DFT (r2SCAN) gives Hf1 Ni1 S5 Sr2 (Cmc21, #36) an n-type DOS effective mass of 2.5 m_e, a CB effective density of states at 300 K of 1e+20 per cm³, a ΔE to next CB (same spin) of 0.00 eV, a hole mass of 0.73 m_e, a density of states effective mass of holes of 1.0 m_e and an effective DOS Nv (T = 300 K) of 2.6e+19 per cm³.